First-principles data

Task: estimate the HSE06 hybrid DFT result for a neutral Sb vacancy in Sc6IrSb2 (P31m) (27-atom cell).
Answer: average DOS within approximately ±0.4 eV of the Fermi level 0.769 states/eV per atom

Task: estimate the r2SCAN meta-GGA result for LaMg2Si2 (I4/mmm).
Answer: formation energy per atom -0.51 eV atom⁻¹

Task: estimate the r2SCAN+rVV10 result for SrSe3 (P-421m).
Answer: Se 4p orbital occupancy per atom 4.5 and centroid of the occupied Se 4p PDOS (E_VBM = 0) -2.56 eV

Q: What does r2SCAN+rVV10 give for AuTeBr (P21/c)?
A: The monolayer electron affinity χ is 4.95 eV, the layer thickness between outermost atomic planes is 4.19 Å, the interlayer d-spacing of the bulk is 6.36 Å and the shortest interlayer contact is 3.39 Å.